HSE06 + spin-orbit coupling gives CdSnSbAs (I212121, orthorhombic) a relaxation-time-normalized electrical conductivity of the undoped crystal parallel to the a axis at 300 K of 0.37 ×10¹⁸ per Ω m s, a relaxation-time-normalized electrical conductivity of the undoped crystal parallel to the a axis at 600 K of 1.0 ×10¹⁸ per Ω m s, a relaxation-time-normalized electrical conductivity of the undoped crystal parallel to the a axis at 900 K of 1.9 ×10¹⁸ per Ω m s, a ratio of b-axis electrical conductivity to relaxation time at 300 K without doping of 0.31 ×10¹⁸ per Ω m s, a ratio of b-axis electrical conductivity to relaxation time at 600 K without doping of 0.89 ×10¹⁸ per Ω m s and a ratio of b-axis electrical conductivity to relaxation time at 900 K without doping of 1.7 ×10¹⁸ per Ω m s.